First-principles data

Mg3Fe2O7 (Cmc21) by r2SCAN+U -> spontaneous polarisation 60.5 μC cm⁻², upper bound on the polarization switching barrier 84.1 meV/atom
CaBiO3 (R3, rhombohedral) by r²SCAN -> spontaneous polarisation 61.2 μC cm⁻², upper bound on the polarization switching barrier 51.2 meV/atom, polar double-well depth (upper bound) 26.3 meV/atom, upper bound on the ideal switching field 30.4 MV/cm, E_nonpolar − E_polar 26.3 meV/atom
CuNbO3 (P21/c) by r²SCAN -> spontaneous polarisation 0.0 μC cm⁻²